compound; space group; theory; result
FeV2O4; Fd-3m; r2SCAN+D4; "unit cell volume 583.5 Å³; number of atoms in the cell 56"
CuAlI4; I-4; r2SCAN+rVV10; "conventional cell volume 424.1 Å³; number of formula units Z 2; volume per atom 35.34 Å³"